{"formula": "trigonal Pt₃S₄Se₄Sn", "sg": "#156", "case": "neutral selenium vacancy (site 2 of 4), 36-atom cell, from the pure elements", "xc": "MACE-MPA-0+D3(BJ) (machine-learned potential)", "energy of formation [eV]": 2.04}
{"formula": "hexagonal BeY₃CrS₇ (beryllium yttrium chromium sulfide)", "sg": "#173", "case": "neutral native sulfur interstitial, 24-atom cell, from the pure elements", "xc": "r2SCAN meta-GGA", "remark": "not the ground state", "energy of formation [eV]": 1.53}
{"formula": "monoclinic In₃GaAl₂P₆ (indium gallium aluminum phosphide)", "sg": "#8", "case": "neutral interstitial copper, 36-atom cell, from the pure elements", "xc": "DFT (PBEsol)", "energy of formation [eV]": 1.56}
{"formula": "tetragonal La₂HfRh₄Ge₃ (lanthanum hafnium rhodium germanide)", "sg": "#115", "case": "neutral hafnium antisite on the rhodium site (site 2 of 3), 30-atom cell, from the pure elements", "xc": "optB88-vdW", "remark": "doubtful: it includes the strain energy of another functional's geometry", "energy of formation [eV]": 1.48}